Simulation summary

formula; space group; case; functional; remark; result; measured
SiO4Se; P21, #4; -; the Bethe-Salpeter equation (on r2SCAN's bands); -; "binding energy of the lowest singlet exciton by the Bethe-Salpeter equation 2.021 eV; height of the lowest singlet exciton above the lowest triplet 666.7 meV; best-polarised oscillator strength of the first bright exciton 1.3 per nm³; total oscillator strength of the first bright exciton 0.43 per nm³; separation of the lowest singlet from the first that isn't dark 0.000 meV; height of the first bright exciton above the lowest singlet 0.000 meV"; -
C15H15BrO3; P21, #4; -; r2SCAN+rVV10; -; "field gradient Vzz (Br) 74.7 ×10²¹ V/m²; field gradient's asymmetry (Br) 0.13; quadrupole coupling size (Br) 558 MHz; highest NQR line (Br) 280 MHz"; -
lanthanum phosphide (LaP5); P21/m, #11; lanthanum–phosphorus anti-site defect pair, charge: 0; DFT-r2SCAN; ends as another defect, in which an exchanged atom lies far from the site that it was given; energy to exchange two nearby atoms 2.57 eV; -
tantalum germanide (Ta5Ge3); I4/mcm, #140; -; DFT-r2SCAN; -; "superconducting gap 0.11 meV; London penetration depth 59 nm; coherence length 700 nm; Sommerfeld coefficient with phonon enhancement 10 mJ/(K² mol of formula units); states of both spins at Fermi level 0.37 per eV per atom; plasma energy 4.0 eV"; -
zinc-blende ZnS; -; applied [110]–[001] shear of +3%; PET-OMAD-S (machine-learned potential); -; "energy relative to the unstrained cell 2.569 meV/atom; shear stress 1.432 GPa"; -
LiHF2; R-3m, #166; (11-20) slab, top layer LiHF2, then LiHF2; DFT-r2SCAN; -; surface energy 0.37 J/m2; -
rubidium uranium sulfide (Rb2U3S6); C2/m, #12; -; DFT-HSE06; -; calculated band gap 0.32 eV; -
CoNi2Ir; P2/m; -; DFT-r2SCAN; -; energy of formation 0.02 eV/atom; -
Ti5CN4; Immm, #71; -; DFT-r2SCAN; -; "superconducting gap 1.2 meV; gap spread 42 %; London penetration depth 38 nm; coherence length 70 nm; Sommerfeld coefficient with phonon enhancement 15 mJ/(K² mol of formula units); states of both spins at Fermi level 0.38 per eV per atom"; -
intermetallic Ru3Al2Sn; P4/mmm, #123; -; DFT-r2SCAN; -; "shear modulus 111 GPa; Young's modulus 285 GPa; Poisson ratio 0.28; density 9.22 g/cm³; hydrostatic bulk modulus 215 GPa; universal anisotropy index 0.04"; -
cesium rubidium potassium arsenide (Cs3RbK2As2); P3m1, #156; -; r2SCAN+rVV10; -; calculated band gap 0.35 eV; -
SiTeS; P21/c, #14; 600 K; r2SCAN+rVV10; -; "frequency below which heat is carried in 100 nm grains (50%) 32 cm-1; frequency below which heat is carried in 100 nm grains (90%) 352 cm-1"; -
calcium selenide (CaSe); R3m, #160; -; DFT-HSE06; -; calculated band gap 3.18 eV; CaSe (NaCl type, Fm-3m): band gap = 3.85 eV (single crystal, 2 K, indirect, X conduction band to Gamma valence band)
ScPt3(110) on top of PbZrO3(001); -; -; r2SCAN+rVV10; -; "shortest distance across 2.12 Å; interface dipole 1.10 eV"; -
sodium silver cadmium bromide (Na2AgCdBr6); P1, #1; -; r2SCAN+rVV10 shifted to the HSE06 gap; -; "calculated onset above band gap 0.07 eV; onset of direct absorption at 10 per μm 1.07 eV; direct absorption at 589 nm 19 per μm; efficiency of an ideal solar cell 0.5 μm thick by direct absorption 28.6 %"; -
In2Ga3As2Bi3; Imm2, #44; -1.5% (001) biaxial strain; SOGGA; -; density of states within about 0.2 eV of the Fermi level 0.122 states/eV per atom; -
intermetallic FeIr5In4; P4/mmm, #123; -; DFT-r2SCAN; -; "field gradient Vzz (Fe) 2.17 ×10²¹ V/m²; field gradient's asymmetry (Fe) 0.00"; -
titanium vanadium carbide (Ti5VC3); Cmmm, #65; -; DFT-r2SCAN; -; bulk modulus 199 GPa; -
GeTe; Pnma; -; r2SCAN+rVV10; -; "energy above hull 57 meV/atom; cohesive energy 3.29 eV/atom; density 5.87 g/cm³; formation energy with spin-orbit coupling -0.005 eV/atom"; GeTe (R3m): cohesive energy = 589 kJ/mol (heats of formation), density = 6.14 g/cm³, formation enthalpy = -7.8 kcal/mol (298 K)
AgGdBaTe2Se; Cmcm, #63; -; r2SCAN+rVV10; -; "mean Bader basin volume (Ag) 21.5 Å³; mean Bader basin volume (Ba) 27.7 Å³; mean Bader basin volume (Gd) 18.3 Å³; mean Bader basin volume (Te) 41.5 Å³; mean Bader basin volume (Se) 31.1 Å³"; -
thortveitite-type Mn2P2O7; C2/m; -; r2SCANh; -; calculated least direct gap 4.87 eV; -
iron nickel arsenide (Fe3NiAs4); Pm, #6; -; DFT-r2SCAN; -; states at the Fermi level 0.23 per eV per atom; -
cesium mercury chloride (CsHgCl2); I4/mmm, #139; -; r2SCAN+rVV10; -; calculated band gap with spin-orbit coupling 0.06 eV; -
barium titanium oxide (BaTi5O11); P21/c, #14; K atom occupying a Ba lattice site; r2SCAN with HSE06 band edges; -; "unpaired electrons (charge +3) 0.00; unpaired electrons (charge +2) 1; unpaired electrons (charge +1) 0.00; unpaired electrons (charge -1) 0.00"; -
ordered ZnSe0.125Te0.875; P3m1, #156; -1% (10-10) biaxial strain; DFT-HSE06; without LO-TO splitting; top optical phonon 227 cm-1; -
CdP2O6; C2/c, #15; -; r2SCAN shifted to the HSE06 gap; -; "refractive index at 589 nm (at 43° from a) 1.60; refractive index at 589 nm (along b) 1.61; refractive index at 589 nm (at 13° from c) 1.62"; -
Zr6Co2Ni; Immm; -; DFT-r2SCAN; -; "Curie temperature 46 K; mean field temperature 57 K; Curie Weiss temperature 57 K"; -
copper gold antimonide (Cu6Au5Sb); Immm, #71; -; DFT-r2SCAN; -; "interband ε2 (0.5 eV) 133; interband ε2 (0.75 eV) 74; interband ε2 (1 eV) 43; interband ε2 (1.25 eV) 26; interband ε2 (1.5 eV) 17; interband ε2 (2 eV) 11"; -
hafnium indium phosphide (Hf2InP); R-3m, #166; -; DFT-r2SCAN; -; resistivity times mean free path along worst axis 25.2 ×10⁻¹⁶ Ω m²; -
SnZnCuAgTe4; I-4, #82; -; r2SCAN + SOC; The undoped crystal's own electrons and holes change the coefficient by 10 μV/K or more up to 10²⁰ per cm³ at 300 K, up to 10²⁰ at 600 K and up to 10²⁰ at 900 K, and the second set's often at heavier doping and lower temperature too. Those values, of which some even have their sign reversed, hang on the overlap, and on giving electrons and holes the same relaxation time. r2SCAN can close a real gap. HSE06 gives these bands a gap of 0.24 eV; "undoped Seebeck coefficient (300 K) -17 μV/K; undoped Seebeck coefficient (600 K) -25 μV/K; undoped Seebeck coefficient (900 K) -21 μV/K"; -
strontium aluminum carbide (SrAl2C2); P-3m1, #164; -; DFT-r2SCAN; -; "electron mass (in the ab plane) 0.29 m_e; electron mass (along c) 0.99 m_e"; -
intermetallic RbMgBi; P4/nmm, #129; -; r2SCAN shifted to the HSE06 gap + SOC; -; "calculated onset above band gap 0.26 eV; onset of direct absorption at 10 per μm 1.87 eV; direct absorption at 589 nm 16 per μm; efficiency of an ideal solar cell 0.5 μm thick by direct absorption 8.0 %"; -